DFT results

compound, symmetry, method, result
CaIrIn2, Cmcm, vdW-DF-C09, density of states within about 0.2 eV of the Fermi level 0.471 states/eV per atom
BaZn2AgGe, I4mm, HSE06, computed band gap 0.00 eV
Hf2TiMnAl3, P6mm, LDA, density of states within about 0.4 eV of the Fermi level 0.823 states/eV per atom; largest spin moment on one atom 0.012 μB
RbVSe2, Fddd, r2SCAN+rVV10 and HSE06, strongest infrared line 292 cm-1; strongest infrared line's intensity 107 km/mol; total infrared intensity 387 km/mol; highest polar longitudinal frequency 345 cm-1